DFT results

At the r²SCAN level, tetragonal HfIn<sub>3</sub>Sc<sub>12</sub> (P4/mmm, #123) shows a DOS at E<sub>F</sub> with SOC of 0.72 per eV per atom.
According to r2SCAN+rVV10, monoclinic Dy<sub>2</sub>Na<sub>3</sub>PmTe<sub>6</sub> (C2/m, #12) has an E(VB) − E(VB−1) of 0.00 eV.
According to LAK, fluorite-type AuGa<sub>2</sub> has a B<sub>0</sub> of 62 GPa.
According to r2SCAN+rVV10, a neutral S vacancy in B2S2O9 (C2) (S-rich) has an energy of formation of 8.42 eV.
According to r²SCAN, La2NpN4 (Pbam) has a splitting between the top valence band and the next same-spin band of 0.00 eV.
According to r2SCAN with HSE06 band edges, a missing Mg atom (v<sub>Mg</sub>) in orthorhombic GeMg<sub>2</sub>N<sub>4</sub>Si (Pmn2<sub>1</sub>, #31) has a zero-phonon transition energy for electron capture by the q = -1 defect of 1.89 eV, a d<sub>FC</sub> (electron capture, initial charge state -1) of 0.60 eV, a mean phonon energy ħω for electron capture at q = -1 of 77 meV, a lower-bound estimate of the Huang–Rhys parameter S for electron trapping in charge state -1 of 7.8, a classical CC-diagram barrier to nonradiative electron trapping by a defect of charge -1 of 0.69 eV and an emission maximum assuming radiative electron capture by a center of charge -1 of 1.29 eV.
According to r2SCAN with spin–orbit coupling, conduction electrons in orthorhombic Br<sub>3</sub>CaIn (Cmcm, #63) has a S (300 K, doping 1e+18 cm⁻³) of -417 μV K⁻¹, a S (300 K, doping 1e+19 cm⁻³) of -230 μV K⁻¹, a S (300 K, doping 1e+20 cm⁻³) of -121 μV K⁻¹ and a S (300 K, doping 1e+21 cm⁻³) of -79 μV K⁻¹.
At the r²SCAN level, monoclinic PdS<sub>3</sub>SrZr (P2<sub>1</sub>/m, #11) shows a Drude plasma frequency of 0.73 eV, a Fermi velocity v<sub>F</sub> (rms) of 1.92 ×10⁵ m/s, a ρ<sub>0λ</sub> product of 197 ×10⁻¹⁶ Ω m², a lowest free-carrier plasma energy of 0.55 eV, an ω<sub>p</sub>,max of 0.83 eV and a resistivity scaling figure of merit ρλ for the best axis of 142 ×10⁻¹⁶ Ω m².